First-principles data

Within r²SCAN, Hf2Pd2GaBi (I-42d) is found to have a bulk over shear modulus of 2.33, a longitudinal sound speed of 4.20 km/s, a transverse sound speed of 2.19 km/s, a mean sound speed of 2.45 km/s, a Debye temperature of 266 K and a minimum lattice thermal conductivity of 0.63 W/(m K).
HfZr₆Rh₂ (No. 12) was studied in r²SCAN (remark: metallic, and in good metals electrons carry most of the heat), where its bulk over shear modulus equals 2.79, its longitudinal sound speed equals 4.53 km/s, its transverse sound speed equals 2.23 km/s, its mean sound speed equals 2.51 km/s, its Debye temperature equals 273 K and its minimum lattice thermal conductivity equals 0.67 W/(m K).
Within r²SCAN, beta-HfB₂O₅ is found to have a bulk over shear modulus of 1.63, a longitudinal sound speed of 7.98 km/s, a transverse sound speed of 4.64 km/s, a mean sound speed of 5.15 km/s, a Debye temperature of 751 K and a minimum lattice thermal conductivity of 2.3 W/(m K).
FeIn2TiO6 (P1) was studied in r2SCAN+U, where its bulk over shear modulus equals 2.86, its longitudinal sound speed equals 6.37 km/s, its transverse sound speed equals 3.11 km/s, its mean sound speed equals 3.49 km/s, its Debye temperature equals 459 K and its minimum lattice thermal conductivity equals 1.4 W/(m K).
Within r2SCAN+rVV10, Sr₆Bi₃O₂ (No. 139) (remark: metallic, and in good metals electrons carry most of the heat) is found to have a bulk over shear modulus of 2.27, a longitudinal sound speed of 3.37 km/s, a transverse sound speed of 1.78 km/s, a mean sound speed of 1.98 km/s, a Debye temperature of 189 K and a minimum lattice thermal conductivity of 0.39 W/(m K).
Zr2Pt2In (P4/mbm) was studied in r²SCAN (remark: metallic, and in good metals electrons carry most of the heat), where its bulk over shear modulus equals 2.60, its longitudinal sound speed equals 4.55 km/s, its transverse sound speed equals 2.29 km/s, its mean sound speed equals 2.57 km/s, its Debye temperature equals 284 K and its minimum lattice thermal conductivity equals 0.70 W/(m K).
Within r²SCAN, HoAl (No. 57) (remark: metallic, and in good metals electrons carry most of the heat) is found to have a bulk over shear modulus of 1.43, a longitudinal sound speed of 4.41 km/s, a transverse sound speed of 2.65 km/s, a mean sound speed of 2.93 km/s, a Debye temperature of 307 K and a minimum lattice thermal conductivity of 0.67 W/(m K).
Cu2TeSe (R3m) was studied in r²SCAN (remark: metallic, and in good metals electrons carry most of the heat), where its bulk over shear modulus equals 7.88, its longitudinal sound speed equals 3.59 km/s, its transverse sound speed equals 1.18 km/s, its mean sound speed equals 1.35 km/s, its Debye temperature equals 142 K and its minimum lattice thermal conductivity equals 0.42 W/(m K).
Sr2Ir4Sn3Sb (P-4m2) was studied in r²SCAN (remark: metallic, and in good metals electrons carry most of the heat), where its bulk over shear modulus equals 3.19, its longitudinal sound speed equals 3.95 km/s, its transverse sound speed equals 1.86 km/s, its mean sound speed equals 2.09 km/s, its Debye temperature equals 221 K and its minimum lattice thermal conductivity equals 0.54 W/(m K).
Within r²SCAN, Ti₄SnSbN₂ (No. 187) (remark: metallic, and in good metals electrons carry most of the heat) is found to have a bulk over shear modulus of 2.26, a longitudinal sound speed of 6.03 km/s, a transverse sound speed of 3.18 km/s, a mean sound speed of 3.55 km/s, a Debye temperature of 434 K and a minimum lattice thermal conductivity of 1.2 W/(m K).
Ni₃Rh₂Pt₄ (No. 12) was studied in r²SCAN (remark: metallic, and in good metals electrons carry most of the heat), where its bulk over shear modulus equals 2.41, its longitudinal sound speed equals 4.83 km/s, its transverse sound speed equals 2.50 km/s, its mean sound speed equals 2.79 km/s, its Debye temperature equals 348 K and its minimum lattice thermal conductivity equals 0.96 W/(m K).
Within r2SCAN+rVV10, Y₄GaGeTe₂ (No. 10) (remark: metallic, and in good metals electrons carry most of the heat) is found to have a bulk over shear modulus of 2.36, a longitudinal sound speed of 4.18 km/s, a transverse sound speed of 2.18 km/s, a mean sound speed of 2.44 km/s, a Debye temperature of 241 K and a minimum lattice thermal conductivity of 0.52 W/(m K).